According to r²SCAN, the europium silver phosphide EuAgP (space group P6₃/mmc) has an electrons per atom (filled shells, Eu 5d) of 1.6, an electrons per atom (filled shells, Eu 4f) of 6.9, a band centre from the Fermi level (filled shells, Eu 4f) of -0.39 eV, an electrons per atom (filled shells, Ag 4d) of 9.7, a band centre from the Fermi level (filled shells, Ag 4d) of -5.92 eV and an electrons per atom (filled shells, P 3p) of 4.0.
At the r²SCAN with HSE06 band edges level, substitutional bromine on the selenium site in α-BaCu₂Se₂ (crystallographic site 4c, frac. coords. [0.34, 0.25, 0.46]) (remark: further charges may be stable) shows a transition level above valence band (+1/0) of 1.68 eV and a transition level below conduction band (+1/0) of 0.01 eV.